According to MACE-MPA-0 (machine-learned potential), the tin hafnium titanium oxide Sn₂HfTiO₆ (space group P4/mmm, #123) has a volume of the conventional unit cell of 133.5 Å³ and a number of formula units Z of 1. According to r2SCAN meta-GGA, Mg4Ni6Ge2AsO16 (space group C2/m) has a volume of the conventional unit cell of 575.9 Å³, a number of formula units Z of 2 and a volume per atom of 9.930 Å³. According to PBE+D3, K₆Yb₃P₅S₂₀ (space group C2/c, #15) has a volume of the conventional unit cell (Z = 8) of 7439 Å³. According to r2SCAN+rVV10, the protactinium zirconium bromide PaZrBr₅ (space group P2₁/m, #11) has a volume of the conventional unit cell (14 atoms) of 398.3 Å³. At the r2SCAN meta-GGA level, LiBC₂O₄F₂ (space group Cmcm, #63) shows a volume of the conventional unit cell (40 atoms) of 451.6 Å³. According to HSE06 hybrid DFT, MoPO₄ (space group Cmcm, #63) has a volume of the conventional unit cell of 280.8 Å³, a number of atoms in the cell of 24 and a volume per atom of 11.70 Å³. According to r2SCAN+rVV10, the silver gold iodide AgAuI₂ (space group I4̄2d, #122) has a volume of the conventional unit cell of 539.7 Å³, a number of formula units Z of 4 and a volume per atom of 33.73 Å³. At the DFT (PBEsol) level, the indium gallium selenide InGaSe₂ (space group Cm, #8) shows a volume of the conventional unit cell of 410.9 Å³ and a number of formula units Z of 4. At the vdW-DF-cx level, NbMoSe₃Te (space group P3m1, #156) shows a volume of the conventional unit cell (6 atoms) of 133.3 Å³ and a volume per atom of 22.22 Å³. According to DFT (PBEsol), the Cd-Fe-Rh-Al compound CdFeRh₄Al₂ (space group P4/mmm, #123) has a volume of the conventional unit cell (Z = 1) of 110.7 Å³. At the rev-vdW-DF2 level, tin telluride (space group Cmcm, #63) shows a volume of the conventional unit cell of 518.4 Å³, a number of formula units Z of 8 and a volume per atom of 32.40 Å³. According to DFT (PBEsol), Mg₂CdGe₃O₆ (space group Cm, #8) has a volume of the conventional unit cell (24 atoms) of 336.0 Å³ and a volume per atom of 14.00 Å³. At the r2SCAN meta-GGA level, La₂SbSe (space group Imma, #74) shows a volume of the conventional unit cell (Z = 8) of 1021 Å³. According to r2SCAN meta-GGA, the strontium titanium nitride Sr₅Ti₂N₆ (space group P1̄, #2) has a volume of the conventional unit cell (26 atoms) of 456.0 Å³ and a volume per atom of 17.54 Å³. According to WC, stannite Cu₂HgSiTe₄ (space group I4̄2m, #121) has a volume of the conventional unit cell (16 atoms) of 451.3 Å³. At the DFT (PBEsol) level, Sr2CrTaO6 (space group P4/mbm) (remark: not the ground state) shows a volume of the conventional unit cell of 241.9 Å³ and a number of formula units Z of 2. At the MS2 level, SrCoO₆Cl (space group P312, #149) shows a volume of the conventional unit cell (Z = 1) of 105.6 Å³. At the r2SCAN meta-GGA level, the hafnium iron phosphide Hf₂Fe₃P (space group P6₃/mmc, #194) shows a volume of the conventional unit cell of 165.8 Å³ and a number of formula units Z of 2. At the r2SCAN meta-GGA level, Sc₆Sb₂P (space group P6̄2m, #189) shows a volume of the conventional unit cell of 193.8 Å³, a number of formula units Z of 1 and a volume per atom of 21.53 Å³. At the r2SCAN meta-GGA level, the Fe-Co-Al compound FeCo₄Al₃ (space group P4/mmm, #123) shows a volume of the conventional unit cell (Z = 1) of 91.16 Å³. At the SevenNet-l3i5 (machine-learned potential) level, the Cr-Co compound CrCo₂ (space group P6₃/mmc, #194) shows a volume of the conventional unit cell (6 atoms) of 66.23 Å³ and a volume per atom of 11.04 Å³. At the DFT (PBEsol) level, the indium gallium aluminum nitride InGaAlN₃ (space group Cc, #9) shows a volume of the conventional unit cell of 294.2 Å³ and a number of atoms in the cell of 24. At the HSE06 hybrid DFT level, Ge₃Si₂ (space group R3̄m, #166) shows a volume of the conventional unit cell (hexagonal axes, 30 atoms) of 650.6 Å³. At the r2SCAN+rVV10 level, the thallium bismuth fluoride TlBiF₈ (space group P2₁, #4) shows a volume of the conventional unit cell (Z = 2) of 346.6 Å³.